DFT results

Formula; Symmetry; Theory; Remark; Result
K2NpO4; I4/mmm; r²SCAN+rVV10; -; bulk modulus B 70 GPa
tantalite-(Mn) (MnTa₂O₆); -; r²SCAN+U; without LO-TO splitting; highest optical phonon frequency at Γ 877 cm-1